HSE06 on a learned potential's paths run on ilmenite-type ZnSiO3 (space group R-3), Zn migration by the interstitial mechanism, charge: 2, path: the easiest (remark: In the semilocal functional, the barrier in all three directions came out 0.06 eV below that of the easiest path, which can't be so. The two calculations each had a search of their own, and differ in their size corrections or in the hops that they took to DFT, so both are that unsure. HSE06's barrier rests on the search for the easiest path, and may be as unsure) finished: migration barrier = 1.93 eV
r2SCAN + SOC run on ordered ZnSnAs1.5P0.5 (space group C2, No. 5), electrons as charge carriers (remark: The undoped crystal's own electrons and holes change the coefficient by 10 μV/K or more up to 10¹⁸ per cm³ at 900 K, and the second set's often at heavier doping and lower temperature too. Those values hang on the gap, and on giving electrons and holes the same relaxation time. r2SCAN usually makes a gap too narrow. HSE06 gives these bands a gap of 0.95 eV) finished: maximum power factor divided by relaxation time at room temperature with a Seebeck coefficient magnitude of at least 100 μV/K = 0.80 ×10¹⁰ W/(m K² s)
r2SCAN + SOC run on tantalum diantimonide (space group C2/m, No. 12) (remark: The undoped crystal's own electrons and holes change the coefficient by 10 μV/K or more up to 10²⁰ per cm³ at 300 K, up to 10²¹ at 600 K and up to 10²¹ at 900 K, and the second set's often at heavier doping and lower temperature too. Those values, of which some even have their sign reversed, hang on the overlap, and on giving electrons and holes the same relaxation time. HSE06 gives these bands no gap) finished: thermopower S (undoped, T = 300 K) = -12 μV/K, thermopower S (undoped, T = 600 K) = -23 μV/K, thermopower S (undoped, T = 900 K) = -26 μV/K
DFT (r2SCAN) run on ordered NiGa0.5Al0.5 (space group Fm-3m, No. 225) finished: Drude plasma frequency = 7.32 eV, root mean square (RMS) electron velocity on the Fermi surface = 7.77 ×10⁵ m/s, ρ0λ product = 7.25 ×10⁻¹⁶ Ω m²
r2SCAN+rVV10 run on La5Bi4S (space group Immm) finished: G = 32.5 GPa, elastic modulus (E) = 82.0 GPa, Poisson's ratio (μ) = 0.26, density = 7.60 g cm⁻³, hydrostatic bulk modulus = 57.4 GPa, AU = 1.6
DFT (r2SCAN) run on Ba3Pd7Sn2 (space group R-3m, No. 166) finished: product of resistivity and electron mean free path along the least favourable axis = 33.1 ×10⁻¹⁶ Ω m²
DFT (r2SCAN) run on AgInHfS4 (space group Imma) finished: 4d orbital population per Ag atom (occupied states) = 9.8, Ag 4d-band center vs. VBM (occupied states) = -2.89 eV, 5s orbital population per In atom (occupied states) = 0.9, In 5s-band center vs. VBM (occupied states) = -6.31 eV, 5p orbital population per In atom (occupied states) = 1.5, 5d orbital population per Hf atom (occupied states) = 2.5
r2SCAN+rVV10 run on Tl3Bi2Cl6F3 (space group P321, No. 150) finished: formation energy from the elements = -1.59 eV atom⁻¹
DFT (r2SCAN) run on Cu3As0.5Sb0.5Se4 (space group I-42m, No. 121), statistically disordered mixed crystal finished: avg. NN spacing (As–Se) = 2.47 Å, avg. NN spacing (Sb–Se) = 2.60 Å
DFT (r2SCAN) run on Cu10Mn2Sb4S13 (space group I-42m) (remark: has imaginary modes; without LO-TO splitting) finished: highest optical phonon frequency at Γ = 374 cm^-1
DFT (r2SCAN) run on YBi2InO6 (space group P21/c, No. 14) finished: 4d orbital population per Y atom (occupied states) = 1.2, Y 4d-band center vs. VBM (occupied states) = -3.13 eV, 6s orbital population per Bi atom (occupied states) = 1.7, Bi 6s-band center vs. VBM (occupied states) = -8.08 eV, 6p orbital population per Bi atom (occupied states) = 1.3, Bi 6p-band center vs. VBM (occupied states) = -3.49 eV
r2SCAN+U+rVV10 run on CdCl2-type nickel iodide, T/K = 600 finished: κ_lat = 2.0 W/mK, kL (no isotope scattering) = 2.0 W/mK, lattice thermal conductivity κL for 100 nm grains = 1.8 W/mK, lattice thermal diffusivity (D_lat) = 1.5 mm²/s, constant-volume heat capacity = 1.38 MJ/(m³ K), specific-heat-weighted anharmonic phonon linewidth in percent of frequency = 4.7
DFT (r2SCAN) run on Ni2ZnSi (space group P4/mmm) finished: total magnetic moment per atom = 0.00 μB per atom
r2SCAN+rVV10 run on Ta15.2Lu8.7Hf8.4O67.7 glass (remark: a learned potential made the glass) finished: harmonic specific heat at 500 K = 0.324 kJ/(kg K), harmonic specific heat at 600 K = 0.335 kJ/(kg K)
hybrid DFT (HSE06) run on Pr3SiBr5 (space group C2/m) (remark: 4f levels left out) finished: calculated VBM–CBM gap = 1.59 eV
DFT (r2SCAN) run on Ho2In (space group P63/mmc, No. 194), (11-20) surface, top layer Ho2In, then Ho2In finished: work function φ = 3.43 eV